First-principles data

Formula	Space group	Functional	Result
Sn4ZnRh2	R-3m	r2SCAN	E_hull 41 meV per atom; cohesive energy (E_coh) 3.95 eV per atom; density of states at the Fermi level 0.37 per eV per atom; Sommerfeld constant without mass enhancement 6.16 mJ/(mol K²); ρ_calc 8.50 g/cm³; heat of formation with spin-orbit effects included -0.320 eV per atom
Pd6TiTe	P4/mmm	r2SCAN	E_hull 60 meV per atom; cohesive energy (E_coh) 4.37 eV per atom; density of states at the Fermi level 0.59 per eV per atom; Sommerfeld constant without mass enhancement 11.20 mJ/(mol K²); ρ_calc 10.69 g/cm³; heat of formation with spin-orbit effects included -0.419 eV per atom
Be2CuCa2P3	P6_3/mmc	r2SCAN	E_hull 25 meV per atom; cohesive energy (E_coh) 4.11 eV per atom; density of states at the Fermi level 0.05 per eV per atom; Sommerfeld constant without mass enhancement 0.88 mJ/(mol K²); ρ_calc 3.10 g/cm³
Zr3Ge2	P4/mbm	r2SCAN	E_hull 0.0 meV per atom; cohesive energy (E_coh) 5.86 eV per atom; density of states at the Fermi level 0.76 per eV per atom; Sommerfeld constant without mass enhancement 9.00 mJ/(mol K²); ρ_calc 7.14 g/cm³